K3Dy2TmSe6 (C2/m) by HSE06 (remark: 4f levels left out) -> calculated direct band gap 3.28 eV
VZn3 (P4/mmm) by r2SCAN -> highest magnetic moment on any atom 1.69 Bohr magnetons, magnetic polarization J 0.00 T, absolute DOS spin polarization at EF 0.00 %, energy gain of the FM state over the most stable alternative spin configuration -73 meV per magnetic atom
LiB13C2 (Imma) by r2SCAN -> average on-site force constant of Li 25 N/m, average on-site force constant of B 376 N/m, average on-site force constant of C 552 N/m
CoPtSi4 (R-3m) by PET-OMat-S (machine-learned potential) -> elastic constant C44 46.96 GPa, Poisson's ratio (Voigt–Reuss–Hill average) 0.368, longitudinal acoustic velocity (polycrystalline average) 5.684 km/s, transverse wave speed cT in a polycrystalline solid 2.600 km/s, Debye temperature from elastic wave velocities 358.1 K
Mg2Zn3Al (R-3m) by r2SCAN -> Zn–Al nearest-neighbor distance 2.60 Å, Mg–Zn nearest-neighbor distance 3.04 Å
MoO2Cl2·H2O (Pmn21), hole carriers by r²SCAN + spin-orbit coupling -> (PF/τ)_max (300 K) 21 ×10¹⁰ W/(m K² s), (PF/τ)_max (600 K) 27 ×10¹⁰ W/(m K² s), (PF/τ)_max (900 K) 26 ×10¹⁰ W/(m K² s)
BaY2Hf4Se12 (P-31m) by r²SCAN+rVV10 -> crystallographic density Dx 6.00 g/cc, energy relative to competing phases 47 meV/atom, cohesive energy Ec 5.47 eV atom⁻¹
Y2Si2O7 (P21/m) by r²SCAN + spin-orbit coupling -> valence-band spin splitting 0.00 meV, valence-band spin-splitting constant 0.00 eV Å, conduction-band spin splitting 0.00 meV, conduction-band spin-splitting coefficient α 0.00 eV Å
CsRb4Zn3F12 (Im-3m) by r2SCAN -> net spin moment 0.05 μ_B/atom
zinc-blende SiGe (F-43m), As on Si's site next to a vacancy of Si, an ordered alloy by HSE06 (remark: As_Si–v_Si(+1) can rearrange into a lower defect; shallow levels aren't counted) -> max. stable charge state 1 e
Rb2PbCl6 (Fm-3m) by r²SCAN + spin-orbit coupling -> S (undoped, 900 K) -606 μV/K
Na2Zn(SeO4)2·2H2O (P-1) by r2SCAN -> electron effective mass at 10° from [011] 0.50 m_e, electron effective mass at 18° from [101] 0.51 m_e, electron effective mass at 12° from [110] 0.53 m_e
Pbcn Mo2C(101) on Fm-3m HfO2(111) by r²SCAN+rVV10 with HSE06 band edges (remark: this method failed a lab check: a barrier's change between two metals on one substrate) -> Schottky barrier height for electrons 2.04 eV, Schottky barrier height for holes 3.39 eV
YScAu4Al2 (R-3m) by r2SCAN -> CIE L* 81, a* value 0.00, yellowness (b*) 7, chroma (C*ab) 7
Cr2(PO4)(P2O7) (C2/c), at T = 600 K by r²SCAN+U -> phonon thermal conductivity 2.7 W/mK, lattice thermal conductivity κl in the absence of isotopic disorder 2.7 W/mK, lattice thermal conductivity at a grain size of 100 nm 2.2 W/mK, lattice thermal diffusivity 0.90 mm²/s, constant-volume heat capacity 2.98 MJ/(m³ K), heat-capacity-weighted anharmonic linewidth (% of frequency) 3.6
Cs2MgBr4 (I4/mmm) by r²SCAN + spin-orbit coupling -> SO split-off energy 0.26 eV, valence-band spin splitting 0.00 meV, valence-band spin-splitting constant 0.00 eV Å, conduction-band spin splitting 0.00 meV, conduction-band spin-splitting coefficient α 0.00 eV Å
WSeS (P-6m2) by r²SCAN+rVV10 -> orientation-averaged linear CTE (100 K) 4.7 ppm/K, orientation-averaged linear CTE (200 K) 6.6 ppm/K, orientation-averaged linear CTE (300 K) 7.2 ppm/K, orientation-averaged linear CTE (400 K) 7.5 ppm/K, orientation-averaged linear CTE (500 K) 7.6 ppm/K, orientation-averaged linear CTE (700 K) 7.7 ppm/K
ordered ReS1.5Se0.5 (P-1), 2D sheet, layer number N = 1 by LDA -> harmonic mean of the directional hole effective masses 0.851 m_e
Li2HgI4 (I-42m), at a pressure of 0.5 GPa by PBEsol+D3(BJ) (remark: without LO-TO splitting) -> maximum zone-center phonon frequency (no LO-TO splitting) 348 1/cm
Hf2TiS6 (C2/m) by HSE06 + spin-orbit coupling -> undoped electrical conductivity over relaxation time along the best-conducting direction at 600 K 8.5e-05 ×10¹⁸ per Ω m s, undoped electrical conductivity over relaxation time along the best-conducting direction at 900 K 0.0099 ×10¹⁸ per Ω m s, second-largest eigenvalue of the σ/τ tensor at zero doping and 600 K 6.7e-05 ×10¹⁸ per Ω m s, second-largest eigenvalue of the σ/τ tensor at zero doping and 900 K 0.0068 ×10¹⁸ per Ω m s, lowest principal conductivity over scattering time at 600 K without doping 3.5e-05 ×10¹⁸ per Ω m s, lowest principal conductivity over scattering time at 900 K without doping 0.0049 ×10¹⁸ per Ω m s
Ru6Al5As (Immm) by r2SCAN -> shear elastic modulus 120 GPa, Young's modulus (Y) 307 GPa, Poisson's ratio 0.27, crystallographic density Dx 8.51 g/cc, modulus of hydrostatic compression 226 GPa, A^U 0.00
CdAt2, neutral vacancy on the cadmium sublattice in a sheet, 36-atom host supercell, At-rich regime by PBEsol (remark: doubtful) -> defect formation enthalpy ΔHf 1.13 eV
SrPdPtBi2 (P21/m) by r²SCAN+rVV10 -> Pt–Bi nearest-neighbor distance 2.70 Å, Pd–Bi nearest-neighbor distance 2.73 Å, Sr–Pd nearest-neighbor distance 3.25 Å
P63/mmc Ti(10-10) on R-3c Al2O3(01-12), fit 2 by r²SCAN+rVV10 (remark: this method failed a lab check: work of separation) -> ideal work of separation (W_sep) 2.54 J/m²
wurtzite-derived ZnSiN2, vacancy on the zinc sublattice by r²SCAN with HSE06 band edges (remark: further charges may be stable) -> no. of unpaired e⁻ (charge 0) 2, no. of unpaired e⁻ (charge -1) 1, no. of unpaired e⁻ (charge -2) 0.00
MoNb2CN2 (I4/mmm) by r2SCAN -> E_f -0.72 eV atom⁻¹
PbInSeI (Pmn21) by r²SCAN+rVV10 -> mean atomic volume 32.3 Å³ per atom
Mg7SiN6 (Ibam), electrons in the conduction band by HSE06 + spin-orbit coupling -> thermopower at 300 K for a doping level of 1e+18 cm⁻³ -330 μV/K, thermopower at 300 K for a doping level of 1e+19 cm⁻³ -149 μV/K, thermopower at 300 K for a doping level of 1e+20 cm⁻³ -41 μV/K
Tl3BS3 (P21/m) by r²SCAN with HSE06 band edges -> EC − EF at the n-type dopability limit 0.24 eV
SrIr2Al2 (I4/mmm) by r2SCAN -> bare plasma frequency ωpl 4.41 eV, Fermi-surface rms average of vF 5.62 ×10⁵ m/s, figure of merit ρ0λ 15.7 ×10⁻¹⁶ Ω m², lowest free-carrier plasma energy 3.78 eV, maximum plasma energy ħω_p 5.45 eV, figure of merit ρλ along the optimal transport axis 10.5 ×10⁻¹⁶ Ω m²
TiCo5 (Cmmm) by r2SCAN (remark: doubtful) -> lowest q = 0 optical phonon frequency ν_opt (minus sign if imaginary) 154.3 1/cm
V4W3Mo4 (I4/mmm) by r2SCAN -> V 3d contribution to N(EF) in states per eV per V atom 0.63, W 5d contribution to N(EF) in states per eV per W atom 0.27, Mo 4d contribution to N(EF) in states per eV per Mo atom 0.41